Computed values

| Compound | Space group | Theory | Result |
|---|---|---|---|
| FrAg2Br3 | #63 | r2SCAN + spin-orbit coupling | valence-band spin-splitting energy 0.00 meV; valence-band spin-splitting constant 0.00 eV Å; conduction-band spin splitting 0.00 meV; spin-splitting coefficient αCB 0.00 eV Å |
| ZrV2O5 | C2/c | r2SCAN+U | maximum on-site magnetic moment 1.47 μB; magnetization 0.00 T; ferromagnetic stabilization energy relative to the lowest competing magnetic order -1 meV per magnetic atom |
| Ni2Au | #13 | r2SCAN | V/N 13.0 Å³ per atom |
| VPdGa2 | #123 | PBEsol | B0 166 GPa |